SnO, doped with 10^19.56 cm⁻³ Na and 10^19.4 cm⁻³ Pb, grown at 300 °C with anion share 1 by VASP (PBEsol) (remark: in holes, at the solubility limit) -> common logarithm of the doping limit per cubic centimetre 19.35
CdTe incorporating 50% ZnTe and 10^16.8 phosphorus atoms per cm³, grown at 1000 °C with anion share 0.15 under a hydrogen pressure of 10^0 bar and subsequently heat-treated at 400 °C by VASP (PBEsol with hybrid band edges) (remark: in holes, at the solubility limit) -> common logarithm of the doping limit per cubic centimetre 18.99
Ge:Ga (N_Ga = 10^19.8 cm⁻³, T_growth = 700 °C) by VASP (PBEsol with hybrid band edges) (remark: in holes, at the solubility limit) -> common logarithm of the doping limit per cubic centimetre 20.49
10^18.95 cm⁻³ Mg-doped GaSb from growth at 700 °C and anion share 0.5 by VASP (PBEsol with hybrid band edges) (remark: in holes, at the solubility limit) -> common logarithm of the doping limit per cubic centimetre 19.44
GaAs grown at 700 °C with anion share 0.5, incorporating 32% AlAs and 10^17.4 beryllium atoms per cm³ by HSE (33% exact exchange) defect energies in mass action (remark: in holes, at the solubility limit) -> common logarithm of the doping limit per cubic centimetre 19.26
4H-SiC, doped with 10^19.6 cm⁻³ Al, grown at 1800 °C with anion share 1 and 10^−1 bar of hydrogen, annealed at 1200 °C by HSE06 defect energies in mass action (remark: hydrogen from H2 or its compound with the anion, whichever gives it the lower chemical potential; in holes, at the solubility limit) -> common logarithm of the doping limit per cubic centimetre 18.66
ZnTe with dopant densities of 10^17.5 cm⁻³ for P and 10^17 cm⁻³ for Cl after growth at 450 °C with anion share 0.3 by VASP (PBEsol with hybrid band edges) (remark: in holes, at the solubility limit) -> common logarithm of the doping limit per cubic centimetre 17.31
MoS2, doped with 10^20.51 cm⁻³ Nb, grown at 1100 °C with anion share 0.9 by VASP (PBEsol with hybrid band edges) (remark: in holes, at the solubility limit) -> common logarithm of the doping limit per cubic centimetre 20.56
GaAs grown at 875 °C with anion share 0.6, incorporating 35% AlAs and 10^19.83 beryllium atoms per cm³ by VASP (PBEsol with hybrid band edges) (remark: in holes, at the solubility limit) -> common logarithm of the doping limit per cubic centimetre 19.55
Be-doped CuGaSe2 (10^19.23 cm⁻³) grown at 490 °C with an anion share of 1 and a Cu share of 1 by VASP (PBEsol with hybrid band edges) (remark: in holes, at the solubility limit) -> common logarithm of the doping limit per cubic centimetre 16.93
ZnSe incorporating 25% ZnS and 10^15.3 lithium atoms per cm³, grown at 1000 °C with anion share 1 under a hydrogen pressure of 10^−1 bar and subsequently heat-treated at 500 °C by our DFT code (r²SCAN) (remark: hydrogen from H2 or its compound with the anion, whichever gives it the lower chemical potential; in holes, at the solubility limit) -> common logarithm of the doping limit per cubic centimetre 20.06
Si, doped with 10^19.75 cm⁻³ Ga and 10^16 cm⁻³ P, grown at 1100 °C with 10^−4 bar of hydrogen, annealed at 600 °C by our DFT code (r²SCAN) (remark: in holes, at the solubility limit) -> common logarithm of the doping limit per cubic centimetre 20.39